Calculated properties

Calculations on CaCd₂PdPt in Cmcm, No. 63 with DFT-PBEsol yield a unit-cell volume (Z = 4) of 419.1 Å³. With r²SCAN+rVV10, we obtain for Y₄GePTe₂ in P2/m, No. 10 a unit-cell volume of 212.2 Å³ and a number of atoms in the cell of 8. With MACE-MPA-0 (machine-learned potential), we obtain for Mg₂SiO₄ in I4/mmm, No. 139 a unit-cell volume (14 atoms) of 131.9 Å³ and a volume per atom of 9.418 Å³. Calculations on rock-salt CsCl in Fm-3m with DFT-PBEsol yield a unit-cell volume of 328.4 Å³, a number of formula units Z of 4 and a volume per atom of 41.05 Å³. Calculations on Zn5S3Se2 in R3m with DFT (LDA) yield a unit-cell volume (hexagonal axes) of 606.9 Å³ and a number of atoms in the cell of 30. Calculations on VMoNbS₆ in Cm, No. 8 with rev-vdW-DF2 yield a unit-cell volume (Z = 2) of 320.2 Å³. Calculations on Cu₃SF₂ in Imm2, No. 44 with DFT-r2SCAN yield a unit-cell volume (Z = 2) of 150.4 Å³ and a volume per atom of 12.53 Å³. With DFT-r2SCAN, we obtain for Pt₃Zn in P4/mmm, No. 123 a unit-cell volume of 58.96 Å³ and a number of atoms in the cell of 4.